BaCa2Ga2 (C2/m); DFT (r2SCAN); energy above hull 60 meV/atom; cohesive energy 2.76 eV/atom; states at Fermi level 0.73 per eV per atom; unenhanced Sommerfeld coefficient 8.60 mJ/(mol K²); density 3.45 g/cm³
intermetallic Pd9AgZn2 (P4/mmm); DFT (r2SCAN); energy above hull 27 meV/atom; cohesive energy 3.79 eV/atom; states at Fermi level 0.94 per eV per atom; unenhanced Sommerfeld coefficient 26.6 mJ/(mol K²); density 11.17 g/cm³
RhAl3 (P4/nmm); PBEsol+DMFT; electronic heat capacity coefficient γ 4.192 mJ/(mol K²)
SnGe2SiO8 (C2/m); DFT (r2SCAN); lowest optical phonon at the zone centre (negative if imaginary) 167.4 cm⁻¹; mean linear thermal expansion coefficient at 300 K 4.907 10⁻⁶/K; mean Grüneisen parameter at 300 K 1.228; heat capacity at constant pressure at 300 K 200.6 J/(mol K); entropy at 298.15 K 156.5 J/(mol K)
nickel bismuthide (100) (NiBi) (Cmcm), 3.7-Å-thick slab; PBEsol+DMFT; electronic heat capacity coefficient γ 6.986 mJ/(mol K²)
AcRhPN (P4/nmm); DFT (r2SCAN); energy above hull 0.0 meV/atom; cohesive energy 5.58 eV/atom; states at Fermi level 0.48 per eV per atom; unenhanced Sommerfeld coefficient 4.48 mJ/(mol K²); density 9.25 g/cm³; formation energy with spin-orbit coupling -1.290 eV/atom
LiBaB3S6 (Cc); DFT (r2SCAN); isochoric heat capacity (50 K) 63 J/(mol K); isochoric heat capacity (100 K) 116 J/(mol K); isochoric heat capacity (200 K) 177 J/(mol K); isochoric heat capacity (298 K) 210 J/(mol K); isochoric heat capacity (600 K) 252 J/(mol K); isochoric heat capacity (1000 K) 265 J/(mol K)
titanium triselenide (TiSe3) (P21/m); r²SCAN+rVV10; vibrational entropy (50 K) 16.8 J/(mol K); vibrational entropy (100 K) 50.0 J/(mol K); vibrational entropy (200 K) 102.8 J/(mol K); vibrational entropy (298 K) 139.2 J/(mol K); vibrational entropy (600 K) 206.4 J/(mol K); vibrational entropy (1000 K) 256.8 J/(mol K)
intermetallic Ta4RhAu3 (I4/mmm); PBEsol+DMFT; electronic heat capacity coefficient γ 10.424 mJ/(mol K²)
intermetallic Co2PdPt6 (C2/m); DFT (r2SCAN); energy above hull 39 meV/atom; cohesive energy 5.38 eV/atom; states at Fermi level 0.90 per eV per atom; unenhanced Sommerfeld coefficient 19.08 mJ/(mol K²); density 17.73 g/cm³; formation energy with spin-orbit coupling -0.077 eV/atom
potassium platinum selenide (KPt2Se3) (P-3m1); r²SCAN, harmonic; ratio of the lowest phonon gap's upper edge to its lower (1 if there is no gap) by r2SCAN 1.06; zero-point energy by r2SCAN 26.7 meV per atom; vibrational entropy at 298 K by r2SCAN 231.6 J/(mol K)
mercury cadmium selenide (HgCd2Se3) (Cc); r²SCAN+rVV10; isochoric heat capacity (50 K) 71.4 J/(mol K); isochoric heat capacity (100 K) 114.6 J/(mol K); isochoric heat capacity (200 K) 139.2 J/(mol K); isochoric heat capacity (298 K) 144.6 J/(mol K); isochoric heat capacity (600 K) 148.2 J/(mol K); isochoric heat capacity (1000 K) 149.4 J/(mol K)
lithium plutonium zirconium sulfide (Li2PuZr2S6) (C2/m); DFT (r2SCAN); energy above hull 46 meV/atom; cohesive energy 5.04 eV/atom; states at Fermi level 0.32 per eV per atom; unenhanced Sommerfeld coefficient 8.4 mJ/(mol K²); density 4.57 g/cm³; formation energy with spin-orbit coupling -1.810 eV/atom
calcium zirconium titanium oxide (Ca2ZrTiO6) (P21/c); DFT (r2SCAN); vibrational entropy (50 K) 8 J/(mol K); vibrational entropy (100 K) 40 J/(mol K); vibrational entropy (200 K) 123 J/(mol K); vibrational entropy (298 K) 194 J/(mol K); vibrational entropy (600 K) 347 J/(mol K); vibrational entropy (1000 K) 469 J/(mol K)
titanium nickel phosphide (TiNiP) (P21/m); DFT (r2SCAN); energy above hull 22 meV/atom; cohesive energy 5.35 eV/atom; states at Fermi level 0.74 per eV per atom; unenhanced Sommerfeld coefficient 5.22 mJ/(mol K²); density 6.17 g/cm³
beta-ditantalum nitride (Ta2N); DFT (r2SCAN); specific heat at 300 K 0.166 J/(g K); electrons part of heat capacity 0.6 J/(mol K)
NiSn with cobalt occupying 3 out of 10 nickel sites and gallium occupying 1 out of 10 tin sites; DFT (r2SCAN) (remark: it fails the test of stability); volume change on forming from the elements -9.87 %; heat of formation -0.162 eV/atom; energy above competing phases 0.056 eV/atom
titanium molybdenum carbide (Ti4MoC5) (R-3m); r²SCAN+DMFT at 600 K with a fixed double counting; magnetic ions' share of the states at the poorer edge of the gap by DMFT, taken as 0 if there is no gap or a wide band sets it 0.00 %; electronic heat capacity coefficient by DMFT 4.85 mJ/(mol K²)
intermetallic CaPdIn2 (Cmcm), element: In; r²SCAN, harmonic; ratio of the lowest phonon gap's upper edge to its lower (1 if there is no gap) by r2SCAN 1; zero-point energy by r2SCAN 22.0 meV per atom; vibrational entropy at 298 K by r2SCAN 164.4 J/(mol K); mean frequency of In's vibrations by r2SCAN 105 cm⁻¹; mean force constant of In by r2SCAN 84 N/m; root-mean-square displacement of In along one axis at 0 K by r2SCAN 0.0403 Å
Sc2Hf2Zr (Cmcm); DFT (r2SCAN); energy above hull 85 meV/atom; cohesive energy 5.22 eV/atom; states at Fermi level 1.36 per eV per atom; unenhanced Sommerfeld coefficient 16.05 mJ/(mol K²); density 7.59 g/cm³; formation energy with spin-orbit coupling 0.071 eV/atom
intermetallic VCo (Pm-3m), -1.5% axial strain in the [111] direction; PBEsol+DMFT; electronic heat capacity coefficient γ 25.38 mJ/(mol K²)
intermetallic TiTa2Mo (Fm-3m); PBEsol+DMFT; electronic heat capacity coefficient γ 16.188 mJ/(mol K²)
Ca6Sn2O (Fm-3m); DFT (PBEsol); lowest optical phonon at the zone centre (negative if imaginary) 36.15 cm⁻¹; mean linear thermal expansion coefficient at 300 K 17.21 10⁻⁶/K; mean Grüneisen parameter at 300 K 1.477; heat capacity at constant pressure at 300 K 216.27 J/(mol K); entropy at 298.15 K 315.45 J/(mol K)
intermetallic Mg2Sn5 (Pmmn); DFT (r2SCAN); energy above hull 155 meV/atom; cohesive energy 2.77 eV/atom; states at Fermi level 0.43 per eV per atom; unenhanced Sommerfeld coefficient 7.00 mJ/(mol K²); density 5.93 g/cm³; formation energy with spin-orbit coupling 0.045 eV/atom
Na3Cr2PaSe6 (C2/m); DFT (r2SCAN); energy above hull 28 meV/atom; cohesive energy 3.91 eV/atom; states at Fermi level 0.26 per eV per atom; unenhanced Sommerfeld coefficient 7.4 mJ/(mol K²); density 5.29 g/cm³; formation energy with spin-orbit coupling -1.269 eV/atom
holmium iridium germanide (Ho4Ir7Ge6) (Im-3m); DFT (r2SCAN) (remark: 4f levels left out); energy above hull 0.0 meV/atom; states at Fermi level 0.30 per eV per atom; unenhanced Sommerfeld coefficient 11.9 mJ/(mol K²); density 14.04 g/cm³; formation energy with spin-orbit coupling -0.964 eV/atom
intermetallic Ba2In7Sn (P-4m2); DFT (r2SCAN); energy above hull 7 meV/atom; cohesive energy 2.91 eV/atom; states at Fermi level 0.27 per eV per atom; unenhanced Sommerfeld coefficient 6.4 mJ/(mol K²); density 6.46 g/cm³; formation energy with spin-orbit coupling -0.499 eV/atom
copper indium selenide (CuIn5Se8) (F-43m); r²SCAN+rVV10; vibrational entropy (50 K) 85 J/(mol K); vibrational entropy (100 K) 224 J/(mol K); vibrational entropy (200 K) 428 J/(mol K); vibrational entropy (298 K) 560 J/(mol K); vibrational entropy (600 K) 799 J/(mol K); vibrational entropy (1000 K) 976 J/(mol K)
intermetallic ScAu3Zn2 (P-3m1); DFT (r2SCAN); energy above hull 45 meV/atom; cohesive energy 3.36 eV/atom; states at Fermi level 0.35 per eV per atom; unenhanced Sommerfeld coefficient 4.92 mJ/(mol K²); density 12.56 g/cm³; formation energy with spin-orbit coupling -0.504 eV/atom
TaNb6WC4 (P3m1); PBEsol+DMFT; electronic heat capacity coefficient γ 7.97 mJ/(mol K²)
uranium trisilicide (USi3) (Pm-3m); DFT (r2SCAN); isochoric heat capacity (50 K) 18.8 J/(mol K); isochoric heat capacity (100 K) 49.2 J/(mol K); isochoric heat capacity (200 K) 80.0 J/(mol K); isochoric heat capacity (298 K) 90.0 J/(mol K); isochoric heat capacity (600 K) 97.2 J/(mol K); isochoric heat capacity (1000 K) 98.8 J/(mol K) [experiment: heat capacity 24 cal/(mol K) (298 K)]
intermetallic Rh3Pt12Zn (P4/mmm); DFT (r2SCAN); energy above hull 12 meV/atom; cohesive energy 5.48 eV/atom; states at Fermi level 1.22 per eV per atom; unenhanced Sommerfeld coefficient 45.9 mJ/(mol K²); density 18.9 g/cm³; formation energy with spin-orbit coupling -0.105 eV/atom